DFT results

[r²SCAN] Pd₂PtIn (space group Pmmn, #59): energy above hull = 28 meV/atom, cohesive energy = 4.52 eV/atom, states at Fermi level = 0.39 per eV per atom, unenhanced Sommerfeld coefficient = 3.64 mJ/(mol K²), density = 13.48 g/cm³, formation energy with spin-orbit coupling = -0.438 eV/atom
[r²SCAN] Pt₂PdSb (space group P4/mmm, #123): energy above hull = 112 meV/atom, cohesive energy = 4.71 eV/atom, states at Fermi level = 0.90 per eV per atom, unenhanced Sommerfeld coefficient = 8.52 mJ/(mol K²), density = 15.56 g/cm³, formation energy with spin-orbit coupling = -0.177 eV/atom
[r²SCAN] Ba₈Pd₃Au₂ (space group Cmmm, #65): energy above hull = 34 meV/atom, cohesive energy = 3.25 eV/atom, states at Fermi level = 0.62 per eV per atom, unenhanced Sommerfeld coefficient = 19.1 mJ/(mol K²), density = 6.24 g/cm³, formation energy with spin-orbit coupling = -0.519 eV/atom
[r²SCAN] Ce₄Tm₁₁S₂₂ (space group C2/m, #12): energy above hull = 0.0 meV/atom, states at Fermi level = 0.08 per eV per atom, unenhanced Sommerfeld coefficient = 7.0 mJ/(mol K²), density = 6.04 g/cm³, net moment without the 4f moments of Tm = 0.00 μB per formula unit
[r²SCAN] Y₂Ti₄Ga₃N₃ (space group C2/c, #15): energy above hull = 18 meV/atom, cohesive energy = 5.50 eV/atom, states at Fermi level = 0.48 per eV per atom, unenhanced Sommerfeld coefficient = 13.6 mJ/(mol K²), density = 5.93 g/cm³
[r²SCAN] BaNiAs₂ (space group Cmcm, #63): energy above hull = 33 meV/atom, cohesive energy = 3.91 eV/atom, states at Fermi level = 0.36 per eV per atom, unenhanced Sommerfeld coefficient = 3.44 mJ/(mol K²), density = 6.64 g/cm³
[r²SCAN] D019 TiCo3 (space group P63/mmc): energy above hull = 97 meV/atom, cohesive energy = 4.82 eV/atom, states at Fermi level = 1.06 per eV per atom, unenhanced Sommerfeld coefficient = 10.00 mJ/(mol K²), density = 8.01 g/cm³
[r²SCAN] Sr₂AgZn₄Sn₃ (space group P4̄m2, #115): energy above hull = 19 meV/atom, cohesive energy = 2.60 eV/atom, states at Fermi level = 0.30 per eV per atom, unenhanced Sommerfeld coefficient = 7.0 mJ/(mol K²), density = 6.44 g/cm³, formation energy with spin-orbit coupling = -0.384 eV/atom
[r²SCAN] Mg₄MoPt₁₅ (space group P4/mmm, #123): energy above hull = 1 meV/atom, cohesive energy = 5.45 eV/atom, states at Fermi level = 0.76 per eV per atom, unenhanced Sommerfeld coefficient = 35.8 mJ/(mol K²), density = 17.08 g/cm³, formation energy with spin-orbit coupling = -0.544 eV/atom
[r²SCAN] Ti₂CuIn (space group P4/mmm, #123): energy above hull = 50 meV/atom, cohesive energy = 4.09 eV/atom, states at Fermi level = 0.60 per eV per atom, unenhanced Sommerfeld coefficient = 5.64 mJ/(mol K²), density = 6.80 g/cm³
[r²SCAN] Ba3Ag2Sn3 (space group Cmcm): energy above hull = 52 meV/atom, cohesive energy = 3.30 eV/atom, states at Fermi level = 0.67 per eV per atom, unenhanced Sommerfeld coefficient = 12.56 mJ/(mol K²), density = 6.00 g/cm³, formation energy with spin-orbit coupling = -0.600 eV/atom
[r²SCAN] YScHf₂N₄ (space group Imma, #74): energy above hull = 26 meV/atom, cohesive energy = 7.02 eV/atom, states at Fermi level = 0.21 per eV per atom, unenhanced Sommerfeld coefficient = 4.00 mJ/(mol K²), density = 9.30 g/cm³, formation energy with spin-orbit coupling = -2.017 eV/atom